First-principles data

NaSrTiBiO6 [No. 216]; DFT-PBEsol; cell volume V (Z = 4) 515.0 Å³
SrMg6Al2 [No. 123]; DFT-PBEsol; cell volume V (9 atoms) 216.0 Å³
LiFe2Pd2 [No. 139]; DFT-r2SCAN; cell volume V (Z = 2) 131.0 Å³
F [No. 87]; HSE06+D3 (remark: doubtful: two programs disagree under rVV10); cell volume V 280.8 Å³; number of atoms in the cell 16
HgGeSe [No. 31]; DFT-r2SCAN (remark: doubtful: it relaxed to a cell whose proportions differ from the given one's by over 8%); cell volume V (6 atoms) 164.9 Å³
BAl3SbAs3 [No. 156]; PET-OMAD-S (machine-learned potential); cell volume V (Z = 1) 175.3 Å³; volume per atom 21.91 Å³
Zr8N5 [No. 115]; DFT-r2SCAN; cell volume V (Z = 1) 194.8 Å³
MnCu12Ga3 [No. 123]; DFT-r2SCAN; cell volume V (Z = 1) 195.2 Å³
MoSeS [No. 156]; vdW-DF3-opt2; cell volume V (24 atoms) 454.6 Å³; volume per atom 18.94 Å³
Li3Y6Al2In [No. 71]; DFT-HSE06; cell volume V (24 atoms) 596.4 Å³
AuCl3 [P21/c]; PBE+D3; cell volume V 426.7 Å³; number of atoms in the cell 16
Sr2TiPbO6 [No. 123]; MACE-MPA-0 (machine-learned potential); cell volume V 140.0 Å³; number of atoms in the cell 10
AlSbO3 [R-3]; r2SCAN+rVV10; cell volume V (hexagonal axes, 30 atoms) 416.7 Å³; volume per atom 13.89 Å³
2H-CuGaO2; DFT (LDA); cell volume V 84.87 Å³; number of formula units Z 2
SnP3 [No. 166]; DFT-r2SCAN; cell volume V (hexagonal axes) 510.2 Å³; number of formula units Z 6
MgHfIr2 [Fm-3m]; DFT (LDA); cell volume V 246.3 Å³; number of formula units Z 4
Tl2ZnSnTe4 [No. 121]; r2SCAN+rVV10; cell volume V 504.8 Å³; number of atoms in the cell 16
In4As2Se3 [No. 44]; r2SCAN+rVV10; cell volume V 523.6 Å³; number of atoms in the cell 18
Pr2ScGaO6 [No. 14]; DFT-r2SCAN; cell volume V (Z = 2) 248.2 Å³
AlNbO4 [No. 30]; DFT-r2SCAN; cell volume V (12 atoms) 121.1 Å³
PrMgNi4 [F-43m]; DFT-r2SCAN; cell volume V (Z = 4) 351.6 Å³; volume per atom 14.65 Å³
rock-salt LaS [No. 225]; PBEsol, at 300 K with vibrations, on the crystal relaxed again in that; cell volume V 197.5 Å³; number of atoms in the cell 8
CsBiF6 [Fm-3m]; PBE0; cell volume V (32 atoms) 1001 Å³; volume per atom 31.29 Å³
Ba3Ca5 [No. 166]; DFT-r2SCAN; cell volume V (hexagonal axes, 24 atoms) 1216 Å³; volume per atom 50.68 Å³